Simulation summary

crystal	symmetry	case	theory	remark	result
Sr2CaBr6	R-3, No. 148	-	r2SCAN+rVV10	-	average volume per atom 35.1 A^3/atom
antifluorite diberyllium carbide	-	(001) plane strained biaxially by -0.8%	PET-OMAD-S (machine-learned potential)	-	strain energy Es 1.525 meV atom⁻¹; mean in-plane stress (negative in compression) -4.650 GPa
NaCu3S2	Fd-3m, No. 227	-	r2SCAN	-	crystal density 4.43 g/cm3; decomposition energy (negative if stable) 51 meV atom⁻¹; energy of cohesion 3.60 eV atom⁻¹
In2Al5AsSb3P3	Cm	-	LDA	-	harmonic mean of the directional hole effective masses 0.293 m0
KNa3F4	Pm-3m	-	PBEsol	doubtful	E_mix (ref. NaF and KF, both Fm-3m) 62.94 meV atom⁻¹
Hg2Cd	I4/mmm	wavelength: 413, thickness: 10	r2SCAN	-	b* 9; C* 9; flat-surface solar absorptance 21 %; daylight transmittance at a film thickness of 10 nm 29 %; hyperbolic bandwidth 0.00 eV; absolute reflectance anisotropy between polarizations at 413 nm 34 points
RuIrNiAl3	P4mm, No. 99	-	rSCAN	doubtful: it includes the strain energy of another functional's geometry	formation energy -0.86 eV atom⁻¹
Ba3Mn9Sb2As6	I-4m2, No. 119	transition: Curie	r2SCAN+rVV10 fit to orders	-	Curie-Weiss temperature from energy mapping -2057 K